Simulation summary

Formula & Space group & Functional & Remark & Result \\
\hline
ZnCl2 (zinc dichloride) & P4_2/nmc, No. 137 & PBEsol+D3(BJ) & - & conventional cell volume (6 atoms) 127.6 Å³; volume per atom 21.27 Å³ \\
Co2Ni2PtBe & P4/mmm, No. 123 & DFT-r2SCAN & - & unit cell volume 65.88 Å³; number of atoms in the cell 6 \\
zinc-blende CdSe & F-43m & DFT-r2SCAN & - & conventional cell volume (Z = 4) 231.3 Å³ \\
FeCd2 & Cmcm, No. 63 & DFT-PBEsol & - & cell volume V 203.7 Å³; number of formula units Z 4 \\
BaV6O11 & P6_3/mmc, No. 194 & r2SCAN+rVV10 & - & conventional cell volume (36 atoms) 382.3 Å³ \\
CO2 (carbon dioxide) & Pnma, No. 62 & PBEsol+D3(BJ) & - & cell volume (12 atoms) 170.8 Å³; volume per atom 14.24 Å³ \\
ilmenite magnesium metatitanate & - & r2SCAN+U & - & conventional cell volume (hexagonal axes, 30 atoms) 307.8 Å³ \\
HAlO2 & Pnnm & MACE-MPA-0+D3(BJ) (machine-learned potential) & - & cell volume V (8 atoms) 55.95 Å³ \\
wadeite-type potassium tetrasilicate & - & PET-MAD (a learned potential that was trained on r2SCAN), at its own relaxed structure and not DFT's & - & unit cell volume (Z = 2) 360.9 Å³ \\
InAl4N2P3 & R3m, No. 160 & optPBE-vdW & - & volume of the unit cell (hexagonal axes, Z = 3) 531.6 Å³; volume per atom 17.72 Å³ \\
HfPd2 & I4/mmm & N12 & - & unit cell volume 99.35 Å³; number of atoms in the cell 6 \\
Mn3Co4Ga & I41/amd & DFT-r2SCAN & - & unit cell volume 365.9 Å³; number of atoms in the cell 32; volume per atom 11.43 Å³ \\
Hf3P2S3 & C2/m & r2SCAN+rVV10 & - & volume of the conventional unit cell (32 atoms) 585.6 Å³; volume per atom 18.30 Å³ \\
Au2TeBr6 & R-3 & rev-vdW-DF2 & doubtful & volume of the unit cell (hexagonal axes, Z = 3) 793.6 Å³; volume per atom 29.39 Å³ \\
CuIn4 & I4_1/a, No. 88 & DFT-PBEsol & - & unit cell volume (20 atoms) 445.6 Å³; volume per atom 22.28 Å³ \\
cubic STO & Pm-3m, No. 221 & rigid-ion Morse (force field) & - & cell volume 60.36 Å³; number of atoms in the cell 5; volume per atom 12.07 Å³ \\
MgZnO2 & P3m1, No. 156 & DFT-PBEsol & - & unit cell volume 47.42 Å³; number of formula units Z 1; volume per atom 11.86 Å³ \\
MoB (molybdenum monoboride) & I4_1/amd, No. 141 & vdW-DF2 & - & conventional cell volume 174.4 Å³; number of formula units Z 8 \\
Ni2InSb & Pmn2_1, No. 31 & DFT-PBEsol & - & unit-cell volume (8 atoms) 128.4 Å³ \\
Ba2Sr4Bi3F2 & I4/mmm, No. 139 & r2SCAN+rVV10 & - & cell volume V (Z = 2) 724.7 Å³ \\
TaPt3 & P2_1/m, No. 11 & vdW-DF2 & - & conventional cell volume (Z = 4) 277.3 Å³ \\
SrYFe2O5 & P4/mmm & PET-OMat-S (machine-learned potential) & - & unit cell volume 115.8 Å³; number of formula units Z 1; volume per atom 12.86 Å³ \\
AgAuTeSe3 & P2_1/m, No. 11 & r2SCAN+rVV10 & - & cell volume 293.4 Å³; number of formula units Z 2 \\
K6AsBi & P-6m2, No. 187 & SCAN+rVV10 & - & volume of the conventional unit cell (Z = 1) 322.6 Å³; volume per atom 40.32 Å³ \\